When CaHfN2 (R-3m) is calculated with r²SCAN, the cell volume V (hexagonal axes, 12 atoms) is 155.9 Å³ and the volume per atom is 12.99 Å³.
We ran LAK on U3Si (I4/mcm, no. 140) and found that its cell volume V is 345.1 Å³ and its number of atoms in the cell is 16.
We ran HSE on PbSi2Ge (Cm, no. 8) and found that its cell volume V is 401.0 Å³, its number of atoms in the cell is 16 and its volume per atom is 25.06 Å³.
We ran r²SCAN on AgAlS2 (P-4m2) and found that its cell volume V is 84.75 Å³ and its number of atoms in the cell is 4.
We ran r²SCAN on Y2Ir6B (Fm-3m, no. 225) and found that its cell volume V (36 atoms) is 552.0 Å³ and its volume per atom is 15.33 Å³.
When BaMgSn2O6 (P4/mmm, no. 123) is calculated with r²SCAN, the cell volume V is 133.3 Å³ and the number of formula units Z is 1.
When CaPdGaGe (R3m) is calculated with LDA, the cell volume V (hexagonal axes, Z = 3) is 238.1 Å³.
We ran r²SCAN on TaMo2 (I4/mmm, no. 139) and found that its cell volume V is 97.92 Å³, its number of atoms in the cell is 6 and its volume per atom is 16.32 Å³.
We ran HSE on Rb2KCu3Bi2 (R-3m, no. 166) and found that its cell volume V (hexagonal axes) is 786.4 Å³ and its number of atoms in the cell is 24.
We ran rev-vdW-DF2 on Mo3Nb3CN5 (P4mm, no. 99) and found that its cell volume V is 126.4 Å³, its number of atoms in the cell is 12 and its volume per atom is 10.53 Å³.
When InNbO4 (Cmcm, no. 63) is calculated with MACE-MPA-0 (machine-learned potential), the cell volume V is 377.0 Å³ and the number of atoms in the cell is 24.
We ran GGA-PBEsol on PtNiGe (P4/nmm, no. 129) and found that its cell volume V is 80.68 Å³, its number of formula units Z is 2 and its volume per atom is 13.45 Å³.
When Ge (R-3m, no. 166) is calculated with LAK, the cell volume V (hexagonal axes, 3 atoms) is 61.13 Å³ and the volume per atom is 20.38 Å³.
When wurtzite CdSe (P63mc, no. 186) is calculated with PET-OMat (a learned potential that was trained on PBE), at its own relaxed structure and not DFT's, the cell volume V (4 atoms) is 119.6 Å³ and the volume per atom is 29.90 Å³.
We ran rev-vdW-DF2 on WMoS4 (Pc, no. 7) and found that its cell volume V is 215.2 Å³, its number of formula units Z is 2 and its volume per atom is 17.93 Å³.
We ran r²SCAN+rVV10 on C8H14Cl2N10 (P-1, no. 2) and found that its cell volume V (Z = 1) is 312.8 Å³.